[DFT-r2SCAN] CoSnF6 (R-3): E_f = -2.56 eV/atom
[DFT-r2SCAN] MnAu₅Ga intermetallic (Cmcm, No. 63): E_f = -0.15 eV/atom
[DFT-PBEsol] Cs4KNaAs2 (P-6m2): E_f = -0.32 eV/atom
[DFT-r2SCAN] Sc3IrC4 (C2/m): E_f = -0.63 eV/atom
[DFT-r2SCAN] barium strontium tantalum oxide Ba₄SrTa₃O₁₂ (Im3̄m, No. 229): E_f = -3.17 eV/atom
[PET-MAD-S 1.6 (machine-learned potential)] yttrium scandium gallium nitride YSc₄GaN₆ (P2/m, No. 10): E_f = -1.78 eV/atom
[r²SCAN+U] Sr₄NiCoFe₂O₁₂ (Cm, No. 8): E_f = -2.03 eV/atom
[r²SCAN+rVV10] C16H13BrO2 (P21): E_f = -0.09 eV/atom
[DFT (LDA)] iron hafnium silicide Fe₄HfSi₃ (P4/mmm, No. 123): E_f = -0.68 eV/atom
[r²SCAN+rVV10] copper niobium sulfide Cu₂Nb₃S₆ (P3m1, No. 156): E_f = -1.01 eV/atom
[DFT-PBE] Eu₂ZnGe₂OS₆ (P4̄2₁m, No. 113): E_f = -1.23 eV/atom
[r²SCAN+rVV10] LiRhZnSn intermetallic (F4̄3m, No. 216): E_f = -0.46 eV/atom